First-principles data

## Ge3Si3N8 in P-6
PET-OMat-S (machine-learned potential) results
cell volume V (14 atoms): 162.5 Å³
volume per atom: 11.61 Å³

## Pd2Rh in P-3m1
DFT (LDA) results
cell volume V (3 atoms): 41.46 Å³

## TaMoAuAl5 in Pmm2
hybrid DFT (HSE06) results
cell volume V: 124.1 Å³
number of formula units Z: 1
volume per atom: 15.52 Å³

## Al4InNi5 in P4/mmm
DFT (r2SCAN) results
cell volume V: 124.1 Å³
number of formula units Z: 1

## CrGeO4 in Cmmm
DFT (r2SCAN) results
cell volume V (12 atoms): 113.3 Å³

## Mo2SSe2Te in P3m1
r2SCAN+rVV10 results
cell volume V (6 atoms): 126.7 Å³

## Tb2Rh4In3 in Cmce
DFT (r2SCAN) results
cell volume V: 702.7 Å³
number of formula units Z: 4

## CuOs2Hf3Mg in I4mm
DFT (r2SCAN) results
cell volume V: 250.7 Å³
number of atoms in the cell: 14

## CsS2 in I-42d
r2SCAN+rVV10 results
cell volume V (Z = 16): 1685 Å³
volume per atom: 35.11 Å³

## NiCoIrSi6 in P3m1
DFT-PBEsol results
cell volume V (9 atoms): 122.1 Å³

## Ge7Sn2Si in Imm2
DFT-PBE results
cell volume V: 520.4 Å³
number of formula units Z: 2
volume per atom: 26.02 Å³

## MgIn3O in Pm-3m
DFT (LDA) results
cell volume V (Z = 1): 105.9 Å³

## face-centered cubic Pd
rSCAN results
cell volume V (4 atoms): 59.62 Å³

## Bi2Sr2O4BrCl in Pm
DFT-PBEsol results
cell volume V: 220.8 Å³
number of formula units Z: 1

## Rb2Sn2AsBi in P3m1
PBEsol+D3(BJ) results
cell volume V (Z = 1): 205.2 Å³
volume per atom: 34.20 Å³

## LaH2I in R-3m
rVV10 results
cell volume V (hexagonal axes, 24 atoms): 503.8 Å³

## LiBSiS4 in I-4
DFT (LDA) results
cell volume V (14 atoms): 244.6 Å³
volume per atom: 17.47 Å³

## Ti3SiGe in Cmcm
optPBE-vdW results
cell volume V: 337.9 Å³
number of formula units Z: 4

## TlLiRb2Cl6 in Fm-3m
r2SCAN+rVV10 results
cell volume V (40 atoms): 1058 Å³

## La2ZnO2 in I4/mmm
SevenNet-l3i5 (machine-learned potential) results
cell volume V (10 atoms): 230.5 Å³

## hexagonal CuSe
PBE0 results
cell volume V: 243.0 Å³
number of formula units Z: 6

## Bi2Ba2O5 in P2_1/c
DFT (r2SCAN) results
cell volume V (18 atoms): 339.3 Å³

## Co3MgLi4O8 in C2/m
r2SCAN+U results
cell volume V (32 atoms): 261.1 Å³

## VRu3 in Imm2
PET-OMat-S (machine-learned potential) results
cell volume V: 109.4 Å³
number of atoms in the cell: 8